Simulation summary

When triclinic Er2Cu(SO4)2(TeO3)2 in P-1, #2 is calculated with r2SCAN+U, the molecular-field ordering temperature without the contribution of the 4f moments is 6.6 K, the Curie–Weiss temperature excluding 4f moments is -6.5 K, the spin wave (SW) bandwidth WSW is 3.4 meV, the maximum spin wave speed c_max is 2.6 km/s and the minimum spin-wave velocity is 0.09 km/s.